DFT results

## BeHgS$_2$ (space group #160), under uniaxial strain of +1.2% in the [0001] direction
DFT (PBEsol) results
bulk modulus B$_0$: 69 GPa

## Y2C2H3 (space group C2/m)
r2SCAN meta-GGA results
formation energy from the elements: -0.51 eV atom⁻¹